Task: estimate the the study of a defect (r2SCAN+rVV10, along one configuration coordinate) result for silicon at the sulfur position (Si$_\text{S}$) in GaAgTeS in #9.
Answer: width of the defect's emission band at half its height, at 300 K 0.20 eV and defect's Huang-Rhys factor 6.8

Q: What does the study of a defect (r2SCAN, along one configuration coordinate) give for copper at the zinc position (Cu$_\text{Zn}$) in ZnCdSi$_2$P$_4$ in #82?
A: The width of the defect's emission band at half its height, at 300 K is 0.16 eV.